Computed values

B19 MoIr in Pmma, -3% uniaxial strain along [001] / PBEsol+DMFT / electronic heat capacity coefficient: 3.346 mJ/(mol K²)
Ni2Au in I4/mmm / PBEsol+DMFT / electronic heat capacity coefficient: 49.17 mJ/(mol K²)
V6NiP in P3 / PBEsol+DMFT / electronic heat capacity coefficient: 33.624 mJ/(mol K²)
H-phase Ti2AlN, +2.25% [0001]/[11-20] shear strain / PBEsol+DMFT / electronic heat capacity coefficient: 5.512 mJ/(mol K²); vs experiment: unstrained Ti2AlN (MAX phase, P63/mmc): Sommerfeld coefficient 5.92 mJ/(mol K²) (low-temperature heat capacity)
Co2Sn3Pb in Fmm2 / PBEsol+DMFT / electronic heat capacity coefficient: 11.004 mJ/(mol K²)
Zr2Ni2Sn in Cmmm, +1.5% biaxial strain in the (010) plane / PBEsol+DMFT / electronic heat capacity coefficient: 8.185 mJ/(mol K²)
La2YNi2B2N3 in I4/mmm / PBEsol+DMFT / electronic heat capacity coefficient: 9.50 mJ/(mol K²)
Ti3Cr2N4 in C2/m, P = 4 GPa / PBEsol+DMFT / electronic heat capacity coefficient: 13.950 mJ/(mol K²)
γ-MoC in P-6m2 / PBEsol+DMFT / electronic heat capacity coefficient: 1.024 mJ/(mol K²); vs experiment: MoC (phase not stated): Sommerfeld coefficient 4.4 mJ/(mol K²) (nearly stoichiometric, composition closest to 1:1)
ZrRuCo4 in F-43m / PBEsol+DMFT / electronic heat capacity coefficient: 78.30 mJ/(mol K²)
CoAlSb in F-43m / PBEsol+DMFT / electronic heat capacity coefficient: 3.960 mJ/(mol K²)
Mo2CoPt2CuAl2 in P-4m2 / PBEsol+DMFT / electronic heat capacity coefficient: 31.768 mJ/(mol K²)
Rh2Cu3Ni3Pd4 in I4/mmm / PBEsol+DMFT / electronic heat capacity coefficient: 83.32 mJ/(mol K²)
Hf2CoN2(001) surface in I4/mmm, 5.8 Å thick film / PBEsol+DMFT / electronic heat capacity coefficient: 11.955 mJ/(mol K²)
LaNi2Mg in R-3m / PBEsol+DMFT / electronic heat capacity coefficient: 7.472 mJ/(mol K²)
Cr3Mn4(101) surface in I4/mmm, 8.2 Å thick film / PBEsol+DMFT / electronic heat capacity coefficient: 41.370 mJ/(mol K²)